First-principles data

Q: What does r²SCAN+rVV10 give for Si0.8B0.2O0.44N0.97 glass (remark: a learned potential made the glass)?
A: The vibrational entropy (300 K) is 1.24 k_B per atom and the zero-point energy is 115 meV per atom.

Task: estimate the r²SCAN+rVV10 result for In5I5Br in C2/m.
Answer: energy above the convex hull 90 meV per atom, cohesive energy 2.50 eV atom⁻¹, DOS(E_F) 0.26 per eV per atom, bare electronic specific heat coefficient γ 6.7 mJ/(mol K²), D_calc 4.97 g cm⁻³ and spin-orbit-corrected formation energy per atom -0.484 eV atom⁻¹

Q: What does r²SCAN+rVV10 give for Na3TiV2Te6 in C2/m?
A: The energy above the convex hull is 0.0 meV per atom, the cohesive energy is 3.62 eV atom⁻¹, the DOS(E_F) is 0.18 per eV per atom, the bare electronic specific heat coefficient γ is 5.0 mJ/(mol K²), the D_calc is 5.20 g cm⁻³ and the spin-orbit-corrected formation energy per atom is -0.846 eV atom⁻¹.

Task: estimate the PBEsol result for IrRu3 in P6_3/mmc.
Answer: average linear thermal expansion coefficient at room temperature 5.733 10⁻⁶/K, mode-averaged Grüneisen parameter at room temperature 2.145, molar heat capacity at constant pressure and 300 K 95.68 J/(mol K) and entropy at 298.15 K 115.08 J/(mol K)

Q: What does r2SCAN give for La2Ir7 in R-3m?
A: The energy above the convex hull is 20 meV per atom, the cohesive energy is 6.92 eV atom⁻¹, the DOS(E_F) is 0.88 per eV per atom, the bare electronic specific heat coefficient γ is 18.54 mJ/(mol K²), the D_calc is 16.39 g cm⁻³ and the spin-orbit-corrected formation energy per atom is -0.509 eV atom⁻¹.

Task: estimate the r2SCAN result for Zr4Ru2In5 in P2/m.
Answer: energy above the convex hull 23 meV per atom, cohesive energy 4.78 eV atom⁻¹, DOS(E_F) 0.56 per eV per atom, bare electronic specific heat coefficient γ 14.6 mJ/(mol K²) and D_calc 8.12 g cm⁻³

Q: What does PBEsol+DMFT give for MgScRu in P-62m?
A: The Sommerfeld constant is 3.081 mJ/(mol K²).

Task: estimate the r²SCAN+rVV10 result for Pt2IrSe6 in C2/m.
Answer: energy above the convex hull 53 meV per atom, cohesive energy 4.39 eV atom⁻¹, DOS(E_F) 0.31 per eV per atom, bare electronic specific heat coefficient γ 6.57 mJ/(mol K²), D_calc 8.94 g cm⁻³ and spin-orbit-corrected formation energy per atom -0.380 eV atom⁻¹

Q: What does r²SCAN+rVV10 give for K2MnUTe4 in P2/m?
A: The energy above the convex hull is 45 meV per atom, the cohesive energy is 3.70 eV atom⁻¹, the DOS(E_F) is 0.27 per eV per atom, the bare electronic specific heat coefficient γ is 5.04 mJ/(mol K²), the D_calc is 5.43 g cm⁻³ and the spin-orbit-corrected formation energy per atom is -1.028 eV atom⁻¹.

Task: estimate the r2SCAN result for HfRh4Zn2Si in P4/mmm.
Answer: energy above the convex hull 0.0 meV per atom, cohesive energy 5.30 eV atom⁻¹, DOS(E_F) 0.20 per eV per atom, bare electronic specific heat coefficient γ 3.76 mJ/(mol K²), D_calc 11.17 g cm⁻³ and spin-orbit-corrected formation energy per atom -0.832 eV atom⁻¹

Q: What does r2SCAN give for La4Y3 in I4/mmm?
A: The energy above the convex hull is 15 meV per atom, the cohesive energy is 4.00 eV atom⁻¹, the DOS(E_F) is 1.04 per eV per atom, the bare electronic specific heat coefficient γ is 17.22 mJ/(mol K²) and the D_calc is 5.38 g cm⁻³.

Task: estimate the r2SCAN result for Mg2Ag3Au3 in Immm.
Answer: energy above the convex hull 65 meV per atom, cohesive energy 3.06 eV atom⁻¹, DOS(E_F) 0.27 per eV per atom, bare electronic specific heat coefficient γ 5.20 mJ/(mol K²), D_calc 11.41 g cm⁻³ and spin-orbit-corrected formation energy per atom -0.271 eV atom⁻¹

Task: estimate the PBEsol+DMFT result for the (001) face of Hf2V2C3 in C2/m (14.9 Å thin film).
Answer: Sommerfeld constant 12.593 mJ/(mol K²)

Q: What does r2SCAN give for ScPd2Ga in P6_3/mmc?
A: The energy above the convex hull is 18 meV per atom, the cohesive energy is 4.63 eV atom⁻¹, the DOS(E_F) is 0.64 per eV per atom, the bare electronic specific heat coefficient γ is 6.04 mJ/(mol K²) and the D_calc is 8.02 g cm⁻³.

Task: estimate the r²SCAN+U result for CoFeGe2O6 in C2/c.
Answer: S_vib at 50 K 9 J/(mol K), S_vib at 100 K 41 J/(mol K), S_vib at 200 K 117 J/(mol K), S_vib at 298 K 184 J/(mol K), S_vib at 600 K 331 J/(mol K) and S_vib at 1000 K 451 J/(mol K)

Q: What does r2SCAN give for ScPdSb in P6_3mc?
A: The energy above the convex hull is 94 meV per atom, the cohesive energy is 4.60 eV atom⁻¹, the DOS(E_F) is 0.12 per eV per atom, the bare electronic specific heat coefficient γ is 0.81 mJ/(mol K²), the D_calc is 7.40 g cm⁻³ and the spin-orbit-corrected formation energy per atom is -1.043 eV atom⁻¹.